a-ZrO2–La2O3–SiO2–TiO2 (55.2 mol% ZrO2, 14.9 mol% La2O3, 16.1 mol% SiO2, 13.8 mol% TiO2)
functional: r2SCAN+rVV10
remark: a learned potential made the glass
harmonic vibrational heat capacity per unit mass at 100 K: 0.185 J g⁻¹ K⁻¹
harmonic vibrational heat capacity per unit mass at 150 K: 0.281 J g⁻¹ K⁻¹
harmonic vibrational heat capacity per unit mass at 200 K: 0.354 J g⁻¹ K⁻¹
harmonic vibrational heat capacity per unit mass at 250 K: 0.409 J g⁻¹ K⁻¹
harmonic vibrational heat capacity per unit mass at 300 K: 0.449 J g⁻¹ K⁻¹
harmonic vibrational heat capacity per unit mass at 400 K: 0.501 J g⁻¹ K⁻¹